[r2SCAN with HSE06 band edges] P4ON6 (space group Pnnm, no. 58), N(O): unpaired electrons (charge +1) = 0.00, unpaired electrons (charge 0) = 1, unpaired electrons (charge -1) = 0.00